r2SCAN predicts that TiTa2B2 (P4/mbm) has an average interband ε₂ between 800 and 2500 nm of 29. r2SCAN gives Sc6RuPd (I4/mmm) an average interband ε₂ between 800 and 2500 nm of 33. r2SCAN predicts that Sc4Ru2PdZn (No. 166) has an average interband ε₂ between 800 and 2500 nm of 43. r2SCAN predicts that Ba2Sr3Ge3Si4 (No. 189) has an average interband ε₂ between 800 and 2500 nm of 13. r2SCAN predicts that Eu5V3O7S6 (No. 59) has an average interband ε₂ between 800 and 2500 nm of 3.3. r2SCAN gives ScMg3Pt12 (P4/mmm) an average interband ε₂ between 800 and 2500 nm of 33. r2SCAN+rVV10 gives LaZnBi2 (No. 129) an average interband ε₂ between 800 and 2500 nm of 22. r2SCAN gives Zr2AlSe (No. 63) an average interband ε₂ between 800 and 2500 nm of 21. r2SCAN+rVV10 gives LaScTe2 (No. 166) an average interband ε₂ between 800 and 2500 nm of 6.4. r2SCAN predicts that MgIr4Zn2Ge (No. 123) has an average interband ε₂ between 800 and 2500 nm of 13. r2SCAN gives Sr2Rh5Bi4 (No. 69) an average interband ε₂ between 800 and 2500 nm of 32. r2SCAN predicts that V4CrCo (No. 123) has an average interband ε₂ between 800 and 2500 nm of 43. r2SCAN predicts that NbRhPtCu (No. 119) has an average interband ε₂ between 800 and 2500 nm of 20. r2SCAN gives YZrAu4 (No. 123) an average interband ε₂ between 800 and 2500 nm of 19. r2SCAN gives HfTaN (No. 12) an average interband ε₂ between 800 and 2500 nm of 35. r2SCAN gives Ta2Ga2Al (C2/c) an average interband ε₂ between 800 and 2500 nm of 29. r2SCAN gives Mg2Pt3Cu2 (No. 65) an average interband ε₂ between 800 and 2500 nm of 31. r2SCAN predicts that Y2W2Si2C (No. 12) has an average interband ε₂ between 800 and 2500 nm of 28. r2SCAN gives Y2InSn (P21/m) an average interband ε₂ between 800 and 2500 nm of 18. r2SCAN gives Ca2Pt6GeP (No. 59) an average interband ε₂ between 800 and 2500 nm of 40. r2SCAN gives CaRh4Si2 (P42/mnm) an average interband ε₂ between 800 and 2500 nm of 37. r2SCAN+rVV10 predicts that NbNi2TeSe2 (No. 11) has an average interband ε₂ between 800 and 2500 nm of 12. r2SCAN gives Zr3Ni2RuGa3 (No. 189) an average interband ε₂ between 800 and 2500 nm of 27. r2SCAN gives PrCrGe3 (P63/mmc) an average interband ε₂ between 800 and 2500 nm of 26.